PtMgSrGe$_2$ (I$\bar{4}$m2, no. 119), (001)-plane biaxial strain: +2.25%, cell clamped out of plane by BEEF-vdW -> calculated bandgap energy 0.00 eV
Ti$_2$MoC (Cmcm, no. 63) by PBEsol -> density of electronic states g(E) within roughly 0.2 eV on either side of the Fermi level 0.699 states/eV per atom
GeS2 (P42/nmc) by r²SCAN+rVV10 -> ω$_{max}$ 464 cm-1, highest LO phonon frequency at Γ 464 cm-1, phonon band center 241 cm-1, Θ$_D$ from the first moment of the phonon DOS 462 K, width of the widest forbidden frequency range between phonon bands 86 cm-1, ZPE 44.8 meV per atom [experiment: GeS2 (amorphous): Debye temperature 170 K (low-temperature limit)]
BaSiP$_2$O$_8$ (C2/m, no. 12), Pr-for-Ba substitution by r²SCAN with HSE06 band edges -> unpaired electron count excluding 4f shells at charge +1 0.00, unpaired electron count excluding 4f shells at charge 0 1, unpaired electron count excluding 4f shells at charge -1 0.00, unpaired electron count excluding 4f shells at charge -2 1